Simulation summary

La2Au2Al3 (C2/m) | r²SCAN | permittivity at 633 nm (ε1): -5.9 | permittivity at 633 nm (ε2): 20
C7H4Ag3O5P (P2_1/c, monoclinic) | r2SCAN+rVV10 | calculated band gap: 2.01 eV
La5Ru2Ir (I4/mcm) | r²SCAN | permittivity at 633 nm (ε1): -3.9 | permittivity at 633 nm (ε2): 27
CuAu-I GaAlAs2 | r²SCAN | electron mass (in the ab plane): 0.17 m_e | electron mass (along c): 0.17 m_e
PtP2S6 (C2, monoclinic), vacant Pt site | r2SCAN+rVV10 with HSE06 band edges (remark: further charges may be stable) | unpaired electrons (charge +1): 1 | unpaired electrons (charge 0): 0.00 | unpaired electrons (charge -3): 1
NaKPdC2 (P3m1, trigonal) | r²SCAN | lowest optical phonon at the zone centre (negative if imaginary): 64.17 cm⁻¹
SrMg11Cu (C2/m, monoclinic) | r²SCAN | electrons per atom (filled shells, Cu 3d): 9.9 | band centre from the Fermi level (filled shells, Cu 3d): -2.91 eV
CaSn2S5 (P-1, triclinic) | r2SCAN+rVV10 | hole mass (at 17° from the normal to the ab plane): 0.41 m_e | hole mass (at 19° from b): 2.0 m_e | hole mass (at 26° from [110]): 4.4 m_e
Ca3Au3Ga8 (C2/m) | r²SCAN | absorption of a small sphere in water (400 to 700 nm): 14 μm²/μm³ | absorption of a small sphere in water (700 to 1350 nm): 3.5 μm²/μm³
CaLaGa3O7 (P2_1, monoclinic) | r²SCAN | hole mass (along b): 2.9 m_e | hole mass (at 14° from c): 3.7 m_e | hole mass (at 14° from the normal to the bc plane): 6.5 m_e
Cu2CdGeTe2S2 (C2, monoclinic) | HSE | volume: 24.2 Å³/atom
PrCo12B6 (R-3m) | r²SCAN | elastic constant (C11): 369 GPa | elastic constant (C12): 146 GPa | elastic constant (C13): 121 GPa | elastic constant (C33): 394 GPa | elastic constant (C44): 130 GPa | elastic constant (C14): -19.1 GPa
Ba7Bi4O (C2/m) | r2SCAN+rVV10 shifted to the HSE06 gap | refractive index at long wavelengths: 2.87 | electronic permittivity: 8.24 | refractive index at 589 nm: 3.43 | birefringence at long wavelengths: 0.070 | birefringence at 589 nm: 0.680 | onset of direct absorption at 1 per μm: 1.46 eV
Y3MgCu2 (P4/mmm, tetragonal) | r²SCAN | plasma frequency: 3.82 eV | rms Fermi velocity: 4.56 ×10⁵ m/s | resistivity times mean free path: 16.3 ×10⁻¹⁶ Ω m² | lowest plasma frequency: 3.16 eV | highest plasma frequency: 4.12 eV | resistivity times mean free path along best axis: 14.5 ×10⁻¹⁶ Ω m²
CuAlSe2 (R3m, rhombohedral) | r²SCAN | bulk modulus: 63 GPa; vs experiment: CuAlSe2 (chalcopyrite, I-42d): bulk modulus 84 GPa
Li8Pb3 (R-3m, rhombohedral) | r2SCAN+rVV10 | net moment: 0.00 μB/atom